Computed values

crystal  symmetry  case  theory  remark  result
NiBr₃  R-3  -  r²SCAN+U+rVV10  -  average QTAIM charge of Ni 0.96 e; average QTAIM charge of Br -0.32 e
Au₆In  P4/mmm  -  SevenNet-l3i5 (machine-learned potential)  -  V/N 20 Å3/atom
YHf₅N₆  C2/m  -  DFT (r2SCAN)  -  single-crystal elastic constant C11 470 GPa; single-crystal elastic constant C12 141 GPa; single-crystal elastic constant C13 172 GPa; single-crystal elastic constant C22 474 GPa; single-crystal elastic constant C23 171 GPa; single-crystal elastic constant C33 440 GPa
La₃Ga₂CrO₉  P-3m1  -  r²SCAN+U  -  conduction-band density-of-states effective mass 1.0 m_0; effective density of states in the conduction band at 300 K 2.5e+19 cm^-3; energy offset of the next same-spin conduction band 0.00 eV; hole mass 4.4 m_0; effective hole mass for density of states calculations 5.5 m_0; valence-band effective DOS at 300 K 3.3e+20 cm^-3
heidornite (Na₂Ca₃B₅O₈(SO₄)₂(OH)₂Cl)  -  Cl vacancy (VCl), defect formation energy minimized over growth conditions  r²SCAN with HSE06 band edges  -  formation energy with the Fermi level at midgap 1.17 eV
Sr₃Ga₈Ti₃O₂₀  P-1  -  r²SCAN+U  -  average volume of strontium atoms by Bader partitioning 18.5 Å³; average volume of gallium atoms by Bader partitioning 8.8 Å³; average volume of titanium atoms by Bader partitioning 7.6 Å³; average volume of oxygen atoms by Bader partitioning 15.0 Å³
ScMg5Ag4  P4/mmm  -  DFT (r2SCAN)  metallic, and in good metals electrons carry most of the heat  K/μ 2.40; speed of sound (longitudinal) 4.39 km s⁻¹; vt 2.27 km s⁻¹; Debye sound velocity vD 2.54 km s⁻¹; TD 283 K; minimum phonon thermal conductivity 0.69 W/mK
CaMnAmTiO₆  Pc  -  r²SCAN+U  -  average volume of calcium atoms by Bader partitioning 11.4 Å³; average volume of manganese atoms by Bader partitioning 7.6 Å³; average volume of americium atoms by Bader partitioning 16.5 Å³; average volume of titanium atoms by Bader partitioning 6.7 Å³; average volume of oxygen atoms by Bader partitioning 12.2 Å³
CaRh₂Ga₉  P6/mmm  -  DFT (r2SCAN)  -  single-crystal elastic constant C11 164 GPa; single-crystal elastic constant C12 92.4 GPa; single-crystal elastic constant C13 46.4 GPa; single-crystal elastic constant C33 103 GPa; single-crystal elastic constant C44 43.3 GPa
Ta₂Zn₃Al₃  Pmmm  -  DFT (r2SCAN)  -  Ta 5d orbital occupancy per atom 4.8; centre of gravity of the occupied Ta 5d states with respect to the Fermi energy -2.81 eV; Zn 3d orbital occupancy per atom 9.9; centre of gravity of the occupied Zn 3d states with respect to the Fermi energy -8.11 eV; Al 3p orbital occupancy per atom 2.5; centre of gravity of the occupied Al 3p states with respect to the Fermi energy -4.50 eV
BaMg₂BiSb  P3m1  at a temperature of 600 K  r²SCAN+rVV10  -  phonon frequency below which 50% of the heat is carried 44 cm^-1; phonon frequency below which 90% of the heat is carried 78 cm^-1
MgHg₃Te₄  P-43m  Pm at the Hg position (PmHg)  hybrid DFT (HSE06)  4f levels left out  transition level ε(+1/0) measured from the VBM 0.77 eV; transition level ε(+1/0) measured down from the CBM 0.00 eV
AgZn₂  C2/m  -  DFT (r2SCAN)  -  ħω_p 8.52 eV; √⟨v_F²⟩ 13.3 ×10⁵ m/s; ρλ 9.35 ×10⁻¹⁶ Ω m²; lowest plasma frequency ωp 7.96 eV; Drude plasma energy (maximum over directions) 8.83 eV; resistivity × MFP along the best axis 8.58 ×10⁻¹⁶ Ω m²
Y₃Fe₆CoNi₂  R-3m  -  DFT (r2SCAN)  -  electric field gradient Vzz at Ni -0.85 ×10²¹ V/m²; Ni-site field-gradient asymmetry parameter 0.00; Ni quadrupolar coupling magnitude 3.33 MHz; highest nuclear quadrupole resonance frequency of nickel 1.66 MHz
Sb₂Te₃ (antimony(III) telluride)  C2/m  negative charge carriers (e⁻)  r²SCAN + spin-orbit coupling  The undoped crystal's own electrons and holes change the coefficient by 10 μV/K or more up to 10¹⁹ per cm³ at 600 K and up to 10²⁰ at 900 K, and the second set's often at heavier doping and lower temperature too. Those values hang on the gap, and on giving electrons and holes the same relaxation time. r2SCAN usually makes a gap too narrow. HSE06 gives these bands a gap of 0.38 eV  Seebeck coefficient (1e+18 cm⁻³ doping, 300 K) -388 μV/K; Seebeck coefficient (1e+19 cm⁻³ doping, 300 K) -216 μV/K; Seebeck coefficient (1e+20 cm⁻³ doping, 300 K) -76 μV/K; Seebeck coefficient (1e+21 cm⁻³ doping, 300 K) -25 μV/K
Cu2CdIn2Se3S2  Cm  -  BLYP  doubtful: the gap is so narrow that the bands may be crossed or inverted  computed Eg 0.1 eV
Y₄NiPd₃  Pmm2  -  DFT (r2SCAN)  -  R at λ = 450 nm 48 %; R at λ = 550 nm 51 %; R at λ = 633 nm 53 %; R at λ = 650 nm 53 %
Al₂Si₂O₅(OH)₄  Cc  -  r²SCAN+rVV10  -  avg. on-site spring constant k of Al 347 N/m; avg. on-site spring constant k of H 288 N/m; avg. on-site spring constant k of Si 788 N/m; avg. on-site spring constant k of O 424 N/m
Hf5ZnSb3  P63/mcm  -  PBEsol + spin-orbit coupling  -  ρa(300 K) 84 μΩ·cm; resistivity ρc at T = 300 K 47 μΩ·cm
film of largely disordered Tl₃Ta on amorphous hafnium silicate  -  -  r²SCAN with HSE06 band edges  a learned potential made the glass; doubtful  φBp 4.54 eV
Na₃AgO₂ (001)/BST50 (110) [perovskite (100)]  -  -  r²SCAN+rVV10 with HSE06 band edges  -  VBO (Na₃AgO₂ − BaSrTi₂O₆) 0.31 eV; CBO (Na₃AgO₂ − BaSrTi₂O₆) -0.70 eV
BaZrSiO₅  C2/c  (100)-oriented surface, O termination above O and BaZrSiO  DFT (r2SCAN)  -  surface energy 0.5 J/m2
In3TeSeS  P3m1  -  DFT (r2SCAN)  -  V/N 26 Å3/atom
SbN2Se2  C2/m  -  r²SCAN+rVV10  -  computed band gap with SOC 0.00 eV